## cubic Hg<sub>2</sub>Os<sub>2</sub>O<sub>7</sub> (Fd-3m, no. 227)
r²SCAN results
cell volume V (Z = 8): 1088 Å³

## tetragonal TaSc<sub>2</sub>Ru<sub>3</sub> (P4/mmm, no. 123)
vdW-DF3-opt1 results
cell volume V: 95.10 Å³
number of atoms in the cell: 6